Simulation summary

According to TPSS, BaPbRu2O6 [P3m1] has a density of states N(E) averaged over approximately EF ± 0.2 eV of 0.693 states/eV per atom.

At the r2SCAN level, La4PtO7 [C2/m] shows an electron effective mass m* of 0.42 m0.

At the r2SCAN level, PaPd6In [P4/mmm] shows a calculated Eg^SOC of 0.00 eV.

At the r2SCAN with HSE06 band edges level, a missing O atom (v_O) in Ba4Ti3O10 [Fmm2] (Wyckoff 8c, x = 0, y = 0.07, z = 0.52, in the chemical potential limit that most favors the defect) (remark: further charges may be stable) shows a formation energy (EF = Eg/2) of -2.70 eV.

According to r2SCAN+rVV10, PtGeSeS2 [C2/m] has a bulk/shear modulus ratio of 1.99, a longitudinal speed of sound of 2.88 km s⁻¹, a transverse sound velocity of 1.58 km s⁻¹, an average sound velocity of 1.76 km s⁻¹, a Debye characteristic temperature of 185 K and a minimum phonon thermal conductivity of 0.42 W/m·K.

According to r2SCAN+rVV10, Rb3I2Br [Immm] has an electron effective mass m* of 0.36 m0.

According to r2SCAN+U, TlU(PO4)2 [P-3m1] has a cell volume per atom of 18 Å3/atom.

At the PBEsol level, LaMn2Si2C [P4/mmm] (ferromagnetic (100) sheets with alternating magnetization) shows a magnetization M of 0.0 μ_B/atom.

According to HSE06 with spin–orbit coupling, CaYBiSe4 [P2/m] has an electrical conductivity per relaxation time σ/τ of the undoped material in its most conductive direction at 900 K of 0.00049 ×10¹⁸ per Ω m s, an undoped σ/τ along the second-best conducting axis at 900 K of 0.00039 ×10¹⁸ per Ω m s and a σ3/τ (undoped, 900 K) of 0.00016 ×10¹⁸ per Ω m s.

At the r2SCAN level, La2Ag2O2TeSe [P4mm] shows an average second-order on-site IFC of Ag atoms of 42 N/m, an average second-order on-site IFC of La atoms of 161 N/m, an average second-order on-site IFC of O atoms of 123 N/m, an average second-order on-site IFC of Te atoms of 86 N/m and an average second-order on-site IFC of Se atoms of 76 N/m.

Experimentally, CaVO3 (Pnma) has a density of 4.291 g/cm³ (perovskite type, X-ray cell volume). At the r2SCAN level, orthorhombic CaVO3 [Pnma] shows a crystallographic density Dx of 4.33 g/cm^3, a formation energy ΔEcp relative to the most competing phases of -14 meV atom⁻¹ and a cohesive energy of the solid of 6.08 eV atom⁻¹.

According to r2SCAN, Mg2Ta2Ir3 [R-3m] has an absorptive part of the interband relative permittivity at 0.5 eV of 32, an absorptive part of the interband relative permittivity at 0.75 eV of 23, an absorptive part of the interband relative permittivity at 1 eV of 18, an absorptive part of the interband relative permittivity at 1.25 eV of 14, an absorptive part of the interband relative permittivity at 1.5 eV of 12 and an absorptive part of the interband relative permittivity at 2 eV of 21.

At the r2SCAN+rVV10 level, AgSe2Cl [P21/c] shows an energy above the hull (EAH) of 24 meV atom⁻¹, a cohesive energy of the solid of 2.78 eV atom⁻¹ and a crystallographic density Dx of 5.04 g/cm^3.

At the HSE06 level, K2BaSnI6 [R3] (under 2 GPa) shows a calculated energy gap of 3.6 eV.

According to r2SCAN+rVV10, LiAgCu2Br4 [I-42m] has an electric field gradient Vzz at Cu of 0.79 ×10²¹ V/m², a ηQ(Cu) of 0.00, a Cu NQCC (absolute value) of 4.22 MHz, a position of the highest-frequency peak in the copper NQR spectrum of 2.11 MHz, an electric field gradient Vzz at Br of -9.08 ×10²¹ V/m² and a ηQ(Br) of 0.58.

At the LDA level, urea phase IV (CH4N2O) shows an electron effective mass m* of 0.98 m0.

At the r2SCAN+rVV10 level, MnPt2 [Immm] (remark: not the ground state) shows a density of states N(E) averaged over approximately EF ± 0.2 eV of 0.934 states/eV per atom, a mean Fermi speed of 3.815 10⁵ m/s, a near-EF spin polarization of 29.37 % and a largest local spin magnetic moment μ_spin of 4.029 μ_B.

At the r2SCAN+rVV10 level, Sr2Ca2P2O [I4/mmm] shows a shear modulus of 47 GPa and a Young modulus of 112 GPa.

According to r2SCAN+rVV10, CaGa2I8 [C2/m] has an effective electron mass along a* of 0.39 m0, an electron effective mass me* along the b direction of 0.78 m0 and an electron effective mass me* along the c direction of 1.6 m0.

At the r2SCAN+rVV10 level, Ca3GaBi3 [Pnma] shows a ΔHf of -0.8 eV atom⁻¹.

According to r2SCAN, NiCu [P63/mmc] has a main Raman peak position of 91 cm-1.

According to r2SCAN, Mg2Au3Al2 [C2/m] has a cell volume per atom of 18 Å3/atom.

At the r2SCAN+U+rVV10 level, CsAgMnCl6 [P312] shows a saturation magnetization of 0.12 T.

At the r2SCAN level, MnPd2Pt5 [I4/mmm] shows a B0 of 224 GPa.